## half-Heusler HfIrSb
r2SCAN+rVV10 results
unit cell volume: 247.6 Å³
number of atoms in the cell: 12

## NdFeO3 (Pnma)
r2SCAN+U+rVV10 results
unit cell volume: 236.6 Å³
number of atoms in the cell: 20

## La3TaO7 (C2221)
SevenNet-l3i5 (machine-learned potential) results
unit cell volume: 684.0 Å³
number of atoms in the cell: 44

## ordered GaP$_{0.8}$Sb$_{0.2}$ (Cm, monoclinic)
r2SCAN+D3(BJ) results
unit cell volume: 428.9 Å³
number of atoms in the cell: 20

## MoPt$_3$P$_5$ (Pca2$_1$, orthorhombic)
r2SCAN+rVV10 results
unit cell volume: 1124 Å³
number of atoms in the cell: 72

## MnB (manganese monoboride) (I4$_1$/amd, tetragonal)
GGA-PBEsol results
unit cell volume: 128.1 Å³
number of formula units Z: 8

## Co3(AsO4)2 (P21/c)
r2SCAN+U results
unit cell volume (Z = 4): 617.8 Å³

## LaVMo$_2$ (P2/m, monoclinic)
GGA-PBEsol results
unit cell volume: 76.20 Å³
number of atoms in the cell: 4
volume per atom: 19.05 Å³

## CsAg$_3$Tl$_2$P$_2$ (R$\bar{3}$m, rhombohedral)
r2SCAN+rVV10 results
unit cell volume (hexagonal axes): 616.8 Å³
number of formula units Z: 3

## Ca3Si4 (P63/m)
r2SCAN meta-GGA results
unit cell volume: 937.9 Å³
number of formula units Z: 6

## zinc-blende aluminum nitride
PW91 results
unit cell volume: 85.72 Å³
number of atoms in the cell: 8
volume per atom: 10.72 Å³

## Co$_2$P (dicobalt phosphide) (Pnma, orthorhombic)
PET-OMat-S (machine-learned potential) results
unit cell volume (Z = 4): 128.5 Å³